With the Boltzmann equation for a metal (on r2SCAN's electron-phonon coupling, with PBEsol's spin-orbit correction), we obtain for Sc2SbSe (R-3m) (spin-orbit: if heavy) a r2SCAN electron-phonon resistivity at 300 K, SOC-corrected where applicable of 31.90 μΩ·cm, a lowest principal value of ρe-ph at 300 K from r2SCAN with any correction for spin-orbit interaction of 31.21 μΩ·cm, a resistivity anisotropy ρ_max/ρ_min (r2SCAN, with any spin-orbit correction) of 1.07, an electron MFP at 300 K (r²SCAN, incl. SOC correction if any) of 5.3 nm, an electron transport relaxation time τtr at 300 K (Drude model, r2SCAN, incl. any SOC correction) of 9.0 fs and a 300 K resistivity of 8-nm-wide square nanowires from r2SCAN, corrected for spin-orbit interaction where applicable of 52.7 μΩ·cm.